La2O3 (P-3m1), Li migration by the interstitial mechanism, hexagonal, charge +1 by HSE06 hybrid DFT (remark: The lowest form's or the saddle's largest moves, in the smaller cell and then in HSE06, add up to over 0.8 Å, so HSE06's value is less sure) -> ΔEm for migration in the (0 0 1) plane 0.18 eV
fluorite-type calcium fluoride, lithium interstitial migration, charge state +1 by RPA+ on HSE06's orbitals (remark: this method missed its lab check) -> migration energy Em for 3D transport 1.23 eV
diamond-cubic silicon, sulfur interstitial migration, charge state 0 by RPA+ on r2SCAN's orbitals (remark: r2SCAN's gap at that k-point is only 0.40 eV in one structure, and the RPA is unsure at small gaps) -> migration energy Em for 3D transport 1.52 eV
zinc blende indium phosphide (F-43m, no. 216), titanium interstitial migration, charge state +2, unpaired electrons: 2 by r2SCAN meta-GGA -> migration barrier for 3D percolation 1.15 eV
θ-alumina (C2/m, no. 12), carbon interstitial migration, charge state -2 by r2SCAN meta-GGA -> migration barrier height along [0 1 0] 1.29 eV, upper-bound migration barrier for 2D percolation within the (0 0 1) plane 3.53 eV, Em (3D, upper bound) 3.55 eV
3C-silicon carbide, cobalt interstitial migration, charge state +1, unpaired electrons: 2 by HSE06 hybrid DFT (remark: this method missed its lab check) -> migration energy Em for 3D transport 2.18 eV
β-silicon nitride (P63/m, no. 176), indium interstitial migration, charge state +1 by r2SCAN meta-GGA -> migration barrier height along [0 0 1] 0.05 eV
alpha-zirconium (P63/mmc, no. 194), vacancy-mediated zirconium self-diffusion, path: the easiest by r2SCAN on a learned potential's paths -> activation barrier for hopping 0.68 eV
Ge, Al migration by the interstitial mechanism, diamond-cubic, charge +1 by RPA+ on r2SCAN's orbitals (remark: r2SCAN's gap at that k-point is only 0.31 eV in one structure, and the RPA is unsure at small gaps) -> migration energy Em for 3D transport 1.02 eV
zinc blende gallium arsenide, molybdenum interstitial migration, charge state 0 by RPA+ on r2SCAN's orbitals (remark: If the spin changes on the way, to 4 unpaired electrons, the barrier in r2SCAN could be as low as 1.26 eV; If the spin changes on the way, to 4 unpaired electrons, the barrier in HSE06 could be as low as 1.27 eV; If the spin changes on the way, to 2 unpaired electrons, the barrier in r2SCAN in the smaller cell could be as low as 1.69 eV) -> migration energy Em for 3D transport 2.10 eV
ordered crystalline IGZO (P2/m, no. 10), lithium interstitial migration, charge state +1 by HSE06 hybrid DFT -> migration barrier height along [0 1 0] 0.31 eV
wurtz-stannite MgCu2SiS4, vacancy-mediated copper self-diffusion, ion charge: 1, path: the easiest by HSE06 on a learned potential's paths -> activation barrier for hopping 0.82 eV